FeNi12Cu3 in P4/mmm
functional: r²SCAN
energy above the convex hull: 40 meV/atom
E_coh: 4.50 eV atom⁻¹
N(E_F): 0.79 per eV per atom
γ_bare: 29.6 mJ/(mol K²)
density: 9.19 g/cm^3

intermetallic Ru3CuCo3 in R3m, #160
functional: PBEsol+DMFT
Sommerfeld coefficient γ: 38.052 mJ/(mol K²)

K2Cu3P4O12F4 in P21/c, #14
functional: r²SCAN
phonon contribution to the entropy (T = 50 K): 52 J/(mol K)
phonon contribution to the entropy (T = 100 K): 160 J/(mol K)
phonon contribution to the entropy (T = 200 K): 355 J/(mol K)
phonon contribution to the entropy (T = 298 K): 512 J/(mol K)
phonon contribution to the entropy (T = 600 K): 860 J/(mol K)
phonon contribution to the entropy (T = 1000 K): 1152 J/(mol K)

intermetallic Y4ZnGa3 in P4/mmm, #123
functional: r²SCAN
energy above the convex hull: 68 meV/atom
E_coh: 3.91 eV atom⁻¹
N(E_F): 0.47 per eV per atom
γ_bare: 8.80 mJ/(mol K²)
density: 5.79 g/cm^3

indium gallium oxide In2Ga4O9 in P-3c1, #165
functional: r²SCAN
phonon contribution to the entropy (T = 50 K): 12 J/(mol K)
phonon contribution to the entropy (T = 100 K): 58 J/(mol K)
phonon contribution to the entropy (T = 200 K): 171 J/(mol K)
phonon contribution to the entropy (T = 298 K): 273 J/(mol K)
phonon contribution to the entropy (T = 600 K): 496 J/(mol K)
phonon contribution to the entropy (T = 1000 K): 680 J/(mol K)

intermetallic TaCuGa2 in P4/mmm, #123
functional: r²SCAN
lowest zone-center optical phonon frequency (negative if imaginary): 110.7 cm-1
isotropically averaged linear thermal expansion coefficient (TEC) at 300 K: 10.80 ppm/°C
Grüneisen constant γ at 300 K: 1.907
C_P(T = 300 K): 97.28 J/(mol K)
entropy (298.15 K): 137.68 J/(mol K)

Zn3InGa3 in P63/mmc
functional: r²SCAN
energy above the convex hull: 91 meV/atom
E_coh: 2.10 eV atom⁻¹
N(E_F): 0.35 per eV per atom
γ_bare: 5.81 mJ/(mol K²)
density: 6.78 g/cm^3

zirconium cobalt silicide Zr2CoSi in Pmc21, #26
functional: r²SCAN
energy above the convex hull: 70 meV/atom
E_coh: 5.82 eV atom⁻¹
N(E_F): 0.52 per eV per atom
γ_bare: 4.88 mJ/(mol K²)
density: 6.40 g/cm^3